Calculated properties

We ran r2SCAN meta-GGA on Cr3Si-type Nb3Os and found that its stiffness coefficient c11 is 434 GPa, its stiffness coefficient c12 is 138 GPa and its stiffness coefficient c44 is 68.3 GPa.
When Ca4TeSeF4 (Cmmm) (+2% isotropic strain within the (001) plane) is calculated with r2SCAN meta-GGA (remark: without LO-TO splitting), the highest optical phonon frequency at Γ is 376 1/cm.
We ran r2SCAN meta-GGA on Ga(IO3)3 (P63) and found that its shear modulus μ is 20.4 GPa, its E-modulus is 51.7 GPa, its Poisson's ratio σ is 0.27, its density is 5.15 g/cm³, its B is 34.6 GPa and its universal elastic anisotropy index is 1.4.
We ran r2SCAN meta-GGA on the inner-shell 2p electrons of Ga atoms in wolframite-type gallium tantalate (reference: gallium, in space group 64) and found that its core-level-to-VBM binding energy difference is 1115.19 eV, its binding energy shift ΔE_B is -1.21 eV, its initial-state CLS is -3.26 eV and its relaxation contribution to the binding energy shift is 2.05 eV.